Calculations on cubic YMgPdZn (F-43m, #216) with r2SCAN yield an elastic stiffness constant C11 of 109 GPa, an elastic stiffness constant C12 of 65.4 GPa and an elastic stiffness constant C44 of 27.5 GPa.

With r2SCAN, we obtain for Sr2Zn4SnSi3 (P-4m2) an avg. Im ε_inter for λ from 800 to 2500 nm of 17.

With r²SCAN+rVV10, we obtain for NaSrP (P-62m) an E_above_hull of 0.0 meV atom⁻¹, an E_coh of 3.21 eV atom⁻¹ and a mass density of 3.13 g/cc.

Calculations on Y2RhIrGa4 (Amm2) with r2SCAN yield an occupation n_4s per Ga atom of 1.1, an EF-referenced center of mass of the occupied Ga 4s partial DOS of -6.78 eV, an occupation n_4p per Ga atom of 2.2 and an EF-referenced center of mass of the occupied Ga 4p partial DOS of -3.02 eV.

Calculations on rhombohedral Zn₃ScGaO₆ (R3m, #160) with r2SCAN yield a frequency ω of the strongest infrared-active mode of 300 cm^-1, an IIR of the strongest band of 2496 km/mol, a total integrated IR intensity of 7234 km/mol and a max. polar LO freq. of 676 cm^-1.

Calculations on a W self-interstitial in orthorhombic Bi₂WO₆ (Pca2₁, #29) with r²SCAN with HSE06 band edges (remark: further charges may be stable) yield a N_unpaired (q = +6) of 0.00, a N_unpaired (q = +4) of 0.00 and a N_unpaired (q = +3) of 1.

With r2SCAN, we obtain for Ba5Pb3 (I4/mcm) a total DOS at the Fermi energy calculated with SOC of 0.33 per eV per atom.

With r²SCAN+rVV10, we obtain for a 2D sheet of γ-PdCl₂ (N = 4 layers) an energy of cleavage of 0.30 J/m2.

Experiment gives As2Se2S (amorphous) an optical gap of 1.62 eV (298 K, glass; edge at 15% transmission, 0.178 cm thick (absorption about 8 cm-1), optical transmission). Calculations on monoclinic As₂Se₂S (C2/m, #12) with HSE06 yield a theoretical VBM–CBM gap of 1.20 eV.

With r²SCAN + SOC, we obtain for CaTiO3 (Imma) a valence-band spin splitting of 0.00 meV, an α (VB spin splitting) of 0.00 eV Å, a SOC-induced conduction-band spin splitting of 0.00 meV and a k-linear conduction-band spin-splitting coefficient of 0.00 eV Å.

Calculations on triclinic C₄H₆Cl₄N₂Te (P-1, #2) with r²SCAN+rVV10 yield an E_above_hull of 273 meV atom⁻¹, an E_coh of 3.91 eV atom⁻¹, a mass density of 2.22 g/cc and an E_form (SOC) of -0.247 eV atom⁻¹.

With r2SCAN, we obtain for trigonal Sc₃ZrC₂Te₂ (P3m1, #156) an EFG tensor eigenvalue Vzz for Zr of 2.37 ×10²¹ V/m², a ηQ(Zr) of 0.00, an abs(CQ) for Zr of 10.1 MHz and a highest NQR transition frequency for Zr of 3.02 MHz.

With r²SCAN+rVV10 with HSE06 band edges, we obtain for S-site N in monoclinic Bi₂AsS₂ (C2/m, #12) (4i, frac. coords. 0.47 0 0.76, growth conditions minimizing the defect's E_form) a formation energy (EF = Eg/2) of 2.48 eV.

With HSE06, we obtain for rhombohedral Ti₂Se₃ (R-3c, #167) a theoretical VBM–CBM gap of 0.23 eV.

Calculations on tetragonal Nb₃TaMo₄ (P4/mmm, #123) with r2SCAN yield an average volume per atom of 16.7 Å3/atom.

Calculations on orthorhombic SrCaAuAl (Amm2, #38) with r2SCAN yield an average volume per atom of 29.3 Å3/atom.

Calculations on electron transport in orthorhombic Ba₂CaWN₄ (Fddd, #70) with r²SCAN + SOC yield a (PF/τ)_max (300 K) of 13 ×10¹⁰ W/(m K² s), a (PF/τ)_max (600 K) of 27 ×10¹⁰ W/(m K² s) and a (PF/τ)_max (900 K) of 32 ×10¹⁰ W/(m K² s).

Calculations on pyrite-type GeN₂ with r2SCAN yield an elastic stiffness constant C11 of 554 GPa, an elastic stiffness constant C12 of 134 GPa and an elastic stiffness constant C44 of 280 GPa.

Calculations on trigonal Cs₃Rb₃Bi₂ (P3m1, #156) (under biaxial strain of +1.6% in the (0001) plane) with r2SCAN yield an average volume per atom of 56.7 Å3/atom.

With r²SCAN with HSE06 band edges, we obtain for an O vacancy in tetragonal Sr₂HfO₄ (I4₁/acd, #142) (Wyckoff 16d, x = 0, y = 0.25, z = 0.29) (remark: further charges may be stable; The perfect crystal gains by a distortion that a defect or a carrier set off in another calculation, so it is probably unstable at 0 K, and these numbers are for the undistorted form) a N_unpaired (q = +2) of 0.00, a N_unpaired (q = +1) of 1 and a N_unpaired (q = 0) of 0.00.

With r2SCAN, we obtain for monoclinic Li₄GaOsO₆ (C2, #5) an EFG tensor eigenvalue Vzz for Ga of 0.80 ×10²¹ V/m², a ηQ(Ga) of 0.33, an abs(CQ) for Ga of 3.31 MHz and a highest NQR transition frequency for Ga of 1.68 MHz.

Calculations on rhombohedral Sc₂SbAs (R-3m, #166) with LDA yield a theoretical VBM–CBM gap of 0.00 eV.

Calculations on ZrTiSi2 (Pmc21) with r2SCAN yield a magnetic moment per atom of 0.00 Bohr magnetons per atom.

Calculations on hexagonal KCoCl₃ (P6₃/mmc, #194) with r²SCAN+U yield an abs(CQ) for Co of 87.8 MHz, a highest NQR transition frequency for Co of 18.8 MHz, an EFG tensor eigenvalue Vzz for Cl of -7.49 ×10²¹ V/m², a ηQ(Cl) of 0.35, an abs(CQ) for Cl of 14.8 MHz and a highest NQR transition frequency for Cl of 7.54 MHz.